We ran r²SCAN on Gd on Y's site in amorphous Y2O3 (mean over sites, Fermi level at the valence band's top, against hcp Gd and hcp Y) (remark: the same calculation in HSE06 failed its lab check; a learned potential made the glass) and found that its formation energy (charge +1) is 0.37 eV, its formation energy (charge 0) is 0.34 eV and its formation energy (charge -1) is 4.34 eV.
We ran RPA+ on r2SCAN's orbitals on a neutral missing iodine atom in rock salt LiI (q = 0, unpaired electrons: 1) (remark: this method missed its lab check) and found that its formation energy (against half a free I2 molecule) is 4.22 eV.
When palladium at the indium position in amorphous InGaZnO4 (Δμ_Pd = 0 (fcc), Δμ_In = 0 (tetragonal), E_F − E_VBM = 0, site average) is calculated with r²SCAN (remark: the same calculation in HSE06 failed its lab check; a learned potential made the glass), the formation energy (charge +1) is 3.49 eV, the formation energy (charge 0) is 3.84 eV, the formation energy (charge -1) is 4.95 eV, the formation energy (charge -2) is 7.56 eV and the formation energy (charge -3) is 10.64 eV.
We ran HSE on O vacancy in amorphous SrTiO3 (mean over sites, Fermi level at the valence band's top, against O2 molecules) (remark: this method failed its lab check; a learned potential made the glass) and found that its formation energy (charge +2) is -2.55 eV and its formation energy (charge +1) is 1.15 eV.